First-principles data

Task: estimate the r2SCAN result for BaSiB2O6 in P2_1/c.
Answer: magnetic moment per formula unit 0.00 μB

Q: What does r2SCAN+rVV10 give for CeYbCuTe3 in Cmcm?
A: The net magnetic moment per formula unit is 0.00 μB.

Task: estimate the r2SCAN result for LaHg3 in P6_3/mmc.
Answer: total magnetic moment 0.00 μB/formula unit

Q: What does r2SCAN+rVV10 give for ZrNbTe4 in C2/m (remark: the magnetic order is undecided)?
A: The total magnetic moment is 0.14 μB/formula unit.

Task: estimate the r2SCAN result for Mn4FeSn3 in P-31m.
Answer: net magnetic moment 16.60 μB/formula unit

Q: What does r2SCAN give for TiV5GaSb in Pmm2?
A: The total spin moment is 0.00 μB/formula unit.

Task: estimate the r2SCAN result for TmScS3 in R32 (remark: 4f moments left out).
Answer: total spin moment 0.00 μB per formula unit

Q: What does r2SCAN give for WAlCN in P63mc?
A: The magnetic moment is 0.00 μB/formula unit.